Simulation summary

r²SCAN gives MnFeNiGa [F-43m] a volume of the conventional unit cell (16 atoms) of 186.9 Å³. r2SCAN+rVV10 gives Rb2GeBr6 [Fm-3m] a unit cell volume of 1120 Å³ and a number of atoms in the cell of 36. HSE06 predicts that Mg2CdHg2Te5 [F222] has a cell volume V of 1388 Å³, a number of formula units Z of 4 and a volume per atom of 34.69 Å³. r2SCAN+U gives NiVO4 [C2/m] a unit-cell volume (24 atoms) of 266.6 Å³. HSE06+D3 gives wurtz-stannite AgCd2GaSe4 a conventional cell volume of 413.9 Å³, a number of formula units Z of 2 and a volume per atom of 25.87 Å³. r²SCAN gives Ti2OF5 [Imm2] a conventional cell volume (16 atoms) of 231.4 Å³. N12 gives Mn4Fe3CoAl4 [I4mm] a cell volume of 271.1 Å³ and a number of formula units Z of 2. r2SCAN+D3(BJ) predicts that TiMoS4 [R3m] has a volume of the conventional unit cell (hexagonal axes) of 330.0 Å³ and a number of formula units Z of 3. PBE gives Pt [Fm-3m] a cell volume of 62.27 Å³, a number of atoms in the cell of 4 and a volume per atom of 15.57 Å³. MACE-MPA-0 (machine-learned potential) gives PbCd3S3Te [R3m] a unit cell volume (hexagonal axes) of 728.3 Å³ and a number of atoms in the cell of 24. PBE predicts that GaAlN2 [I-42d] has a unit cell volume (16 atoms) of 179.2 Å³. PBE+D3(BJ) predicts that Ga12Te9Se2S [P31m] has a volume of the unit cell of 680.8 Å³, a number of atoms in the cell of 24 and a volume per atom of 28.36 Å³. PET-OMat-S (machine-learned potential) predicts that HfZrN2 [P-6m2] has a unit cell volume (4 atoms) of 47.75 Å³. PBEsol gives Hg2Cd2SeTe3 [P3m1] a volume of the unit cell of 264.4 Å³ and a number of formula units Z of 1. PBEsol gives Mg4InGaSb2N8 [Pm] a volume of the unit cell (16 atoms) of 214.3 Å³. PBEsol predicts that La2Ir2Ni [Immm] has a unit cell volume (Z = 2) of 203.5 Å³ and a volume per atom of 20.35 Å³. HISS predicts that Ga2AlSb3 [F222] has a conventional cell volume (24 atoms) of 551.4 Å³. PBEsol predicts that ThCr2Si2-type ScCo2Si2 has a cell volume V of 132.6 Å³ and a number of formula units Z of 2. PBEsol gives Li3Al2Bi2 [C2/m] a unit cell volume of 318.0 Å³, a number of atoms in the cell of 14 and a volume per atom of 22.71 Å³. PET-OMAD-S+D3(BJ) (machine-learned potential) predicts that zircon-type LuVO4 has a unit cell volume of 302.0 Å³ and a number of atoms in the cell of 24. r²SCAN gives Lu5Sn3 [P63/mcm] a volume of the conventional unit cell (16 atoms) of 418.3 Å³. PBEsol predicts that ZrV5O3 [P31m] has a unit cell volume of 100.3 Å³ and a number of formula units Z of 1. PBEsol gives RbAgO [P4/nmm] a volume of the unit cell (Z = 2) of 149.4 Å³. r²SCAN gives Ca3Cu6P5 [Pmmn] a volume of the unit cell of 445.5 Å³ and a number of atoms in the cell of 28. BEEF-vdW predicts that LaAgPb2Al [I-4m2] has a unit cell volume of 278.0 Å³ and a number of formula units Z of 2. PBE gives HfZr4Nb2N7 [C2/m] a conventional cell volume of 327.0 Å³, a number of formula units Z of 2 and a volume per atom of 11.68 Å³. r²SCAN gives FePd7Be8 [Pm-3m] a unit cell volume of 172.5 Å³, a number of formula units Z of 1 and a volume per atom of 10.78 Å³. r²SCAN predicts that LuF3 [Pm-3m] has a volume of the conventional unit cell of 77.60 Å³, a number of atoms in the cell of 4 and a volume per atom of 19.40 Å³. SevenNet-0 (machine-learned potential) gives Mn2Fe3PdNi4 [P4mm] a cell volume (10 atoms) of 120.0 Å³. PBE+D3(BJ) gives 2H-SnS2 a volume of the unit cell (3 atoms) of 67.68 Å³. r²SCAN gives BaHf20Se12 [P2/m] a cell volume V (Z = 1) of 734.2 Å³. rVV10 gives SrPb2O2I2 [C2/m] a conventional cell volume of 404.2 Å³, a number of formula units Z of 2 and a volume per atom of 28.87 Å³.